DFT results

compound	space group	functional	remark	result
MgHgO2	P63/mmc	r2SCAN+rVV10	-	volume of the conventional unit cell 105.0 Å³; number of atoms in the cell 8
Cd2Ta2O7	Fd-3m	PBE	-	volume of the conventional unit cell 1158 Å³; number of atoms in the cell 88
W2O4(PO4)	P212121	r2SCAN+U	-	unit cell volume 610.3 Å³; number of atoms in the cell 44
BiGaS3	P21/m	LDA	doubtful: it relaxed to a cell whose proportions differ from the given one's by over 8%	volume of the conventional unit cell (10 atoms) 241.1 Å³